We ran r2SCAN+rVV10 shifted to the HSE06 gap on CsRbGeBr$_4$ (I4mm) and found that its computed onset energy in excess of the band gap E$_g$ is 0.00 eV, its direct-transition absorption coefficient α(589 nm) is 11 per μm and its theoretical maximum power conversion efficiency of a 0.5 μm thick solar cell from direct absorption is 30.0 %. We ran PET-OMAD-S (machine-learned potential) on K$_4$CdAs$_2$ (R$\bar{3}$m) and found that its shear modulus (VRH average) is 7.18 GPa, its isotropic Young's modulus in the Voigt–Reuss–Hill (VRH) scheme is 18.56 GPa, its elastic modulus C$_{11}$ is 26.13 GPa, its elastic modulus C$_{12}$ is 8.45 GPa, its elastic modulus C$_{13}$ is 7.78 GPa and its elastic modulus C$_{33}$ is 34.91 GPa. When AlBN$_2$(100) surface (P$\bar{4}$m2) (7.0 Å film) is calculated with DFT-r2SCAN, the surface ionization energy is 5.71 eV. When Hf2GaN (R3m) is calculated with DFT-r2SCAN, the cell volume per atom is 15.4 Å^3/atom. When Cu$_2$NiSiO$_5$ (C2/m) is calculated with PBEsol+DMFT at 600 K, the magnetic-ion PDOS normalized to the total DOS at the poorer DMFT gap edge (0 when the gap is absent or determined by a wide band) is 52 %. We ran r2SCAN+rVV10 with HSE06 band edges on a Cu(111) [Fm$\bar{3}$m]/SrGeTeO$_6$(11$\bar{2}$2) [P312] stack, coincidence cell 2 (remark: this method failed a lab check: a barrier's change between two metals on one substrate) and found that its Schottky barrier Φ$_n$ is 1.70 eV and its Schottky barrier Φ$_p$ is 3.55 eV. When a thin (0001)-oriented layer of Sc$_3$Rh$_2$ (about 11 Å thick, with Zr for the outermost Sc) is calculated with PBEsol+DMFT, the largest persistent d-electron local moment in the paramagnet is 0.037 μB, the maximum short-time (τ = 0) d-shell moment is 1.202 μB and the quasiparticle mass enhancement is 1.007. We ran DFT-r2SCAN on MgYCuAsP (Cm) and found that its formation energy is -1.03 eV atom⁻¹. We ran DFT-HSE06 on SrPdO$_2$ (Cmme) and found that its computed band-gap energy is 0.64 eV. When Mg$_4$Au$_3$Ga(110) surface (P4/mmm) (6.9 Å film) is calculated with r2SCAN+SOC (remark: doubtful: it includes the strain energy of another functional's geometry), the E$_{surf}$ is 0.84 J/m^2. When Ba$_6$Au$_5$Bi (Immm) is calculated with DFT-r2SCAN, the imaginary part of the interband dielectric function at 0.5 eV is 45, the imaginary part of the interband dielectric function at 0.75 eV is 24, the imaginary part of the interband dielectric function at 1 eV is 13, the imaginary part of the interband dielectric function at 1.25 eV is 12, the imaginary part of the interband dielectric function at 1.5 eV is 15 and the imaginary part of the interband dielectric function at 2 eV is 11. We ran r2SCAN with HSE06 band edges on Cu on the Ga site (CuGa) in AgCuGa$_2$Se$_4$ (I$\bar{4}$) (site 2d at 0 0.5 0.75) (remark: further charges may be stable) and found that its N$_{unpaired}$ (q = 0) is 2, its N$_{unpaired}$ (q = -1) is 1 and its N$_{unpaired}$ (q = -2) is 0.00. When a neutral Sb vacancy (VSb) in chalcopyrite InGaSb$_2$ (Sb-rich) is calculated with r2SCAN+rVV10, the formation energy without structural relaxation is 3.41 eV. When Fe$_3$CoB$_3$ (Pnma) is calculated with DFT-r2SCAN, the largest local moment is 2.38 μB, the net magnetization is 1.38 T, the absolute value of the spin polarization at E$_F$ is 34 % and the min(E$_{non}$-FM) − E$_{FM}$ is 19 meV per magnetic atom. When BaRh$_2$As (R$\bar{3}$m) is calculated with MACE-MPA-0 (machine-learned potential), the bulk modulus is 77 GPa. When the Al interstitial (Al$_{\mathrm{i}}$) in ceria (CeO$_2$) (Fm$\bar{3}$m) (in the growth that favours it most) is calculated with r2SCAN with HSE06 band edges (remark: further charges may be stable), the energy of formation for net charge +3 with the electron chemical potential at the VBM is -4.52 eV and the energy of formation for net charge +2 with the electron chemical potential at the VBM is -1.64 eV. When Mg$_2$ZnRuO$_6$ (R3) is calculated with DFT-r2SCAN, the bulk resistivity times mean free path along the axis where the product is largest is 83.4 ×10⁻¹⁶ Ω m² and the spin polarization P of the electric current is 100 %. We ran DD-RSH-CAM on a N vacancy (VN) in NaLiB$_2$N$_2$H$_{10}$ (P$\bar{1}$) (site 2i at 0.11 0.76 0.14) and found that its (+/−) transition level above the valence band is 5.28 eV and its (+/−) transition level below the conduction band is 2.90 eV. When Cu$_2$PtBr$_5$ (P1) is calculated with r2SCAN+rVV10 shifted to the HSE06 gap, the computed onset energy in excess of the band gap E$_g$ is 0.11 eV, the direct absorption onset at α = 10 μm⁻¹ is 0.96 eV and the theoretical maximum power conversion efficiency of a 0.5 μm thick solar cell from direct absorption is 26.1 %. We ran DFT-r2SCAN on DyPdIn(11$\bar{2}$1) surface (P$\bar{6}$2m) and found that its E$_{surf}$ is 1.15 J/m^2. When Ta2MoPd9 (P4/mmm) is calculated with PBEsol+DMFT, the largest persistent d-electron local moment in the paramagnet is 3.157 μB and the maximum short-time (τ = 0) d-shell moment is 3.427 μB. When Zn$_2$SnSiAs$_4$ (I$\bar{4}$2m) is calculated with DFT-r2SCAN, the hole effective mass in the ab plane is 0.32 m_0 and the hole mass parallel to the c-axis is 0.38 m_0. When Pr$_2$InGe$_2$ (P4/mbm) is calculated with DFT-r2SCAN, the shear modulus μ is 37 GPa and the modulus of elasticity in tension is 94 GPa. We ran DFT-r2SCAN on MgCu$_2$P$_2$ (P$\bar{3}$m1) and found that its mean atoms-in-molecules (AIM) charge on Mg is 1.66 e, its mean atoms-in-molecules (AIM) charge on Cu is 0.31 e and its mean atoms-in-molecules (AIM) charge on P is -1.14 e.